Calculated properties

Q: What does r2SCAN+rVV10 give for Bi4 In1 S7 (#8)?
A: The conventional cell volume (Z = 2) is 593.3 Å³ and the volume per atom is 24.72 Å³.

Q: What does GFN1-xTB (tight binding) give for Al1 Ga3 P4 (#215)?
A: The conventional cell volume is 177.7 Å³ and the number of formula units Z is 1.